DFT results

PuSI (Pmmn) was studied in r2SCAN+rVV10 shifted to the HSE06 gap, where its index of refraction along a at a wavelength of 589 nm equals 2.55, its refractive index n_b at 589 nm equals 2.78 and its refractive index n in the crystallographic c direction at λ = 589 nm equals 2.27.
C7H5ClO2Ru (P21/c) was studied in r2SCAN+rVV10 shifted to the HSE06 gap, where its refractive index n_b at 589 nm equals 1.83, its principal refractive index at 589 nm (axis inclined 3° to c) equals 1.84 and its refractive index nearly perpendicular to (100) at a wavelength of 589 nm equals 2.00.
NaMg4P3 (R-3m) was studied in r2SCAN shifted to the HSE06 gap, where its refractive index perpendicular to the c axis at 589 nm equals 2.81 and its refractive index n in the crystallographic c direction at λ = 589 nm equals 2.95.
Within r2SCAN+rVV10 shifted to the HSE06 gap, CdI2-type SiS2 is found to have a refractive index perpendicular to the c axis at 589 nm of 2.78 and a refractive index n in the crystallographic c direction at λ = 589 nm of 2.49.
Within r2SCAN shifted to the HSE06 gap, BiCdNpO6 (P-31c) is found to have a refractive index perpendicular to the c axis at 589 nm of 2.60 and a refractive index n in the crystallographic c direction at λ = 589 nm of 2.57.
Within r2SCAN shifted to the HSE06 gap + spin-orbit coupling, RaThSb2 (R-3m) is found to have a refractive index perpendicular to the c axis at 589 nm of 3.50 and a refractive index n in the crystallographic c direction at λ = 589 nm of 3.23.
Within r2SCAN+rVV10 shifted to the HSE06 gap, Ba7Bi4O (C2/m) is found to have a refractive index n for 589 nm light polarised almost normal to the a–b plane of 3.17, a refractive index n_b at 589 nm of 3.22 and an index of refraction at 589 nm along a principal axis tilted 5° from a of 3.85.
PbMnCl5 (C2/c) was studied in r2SCAN+U+rVV10 shifted to the HSE06 gap, where its index of refraction at 589 nm along a principal axis tilted 49° from a equals 1.97, its refractive index n_b at 589 nm equals 2.23 and its principal refractive index at 589 nm (axis inclined 30° to c) equals 2.35.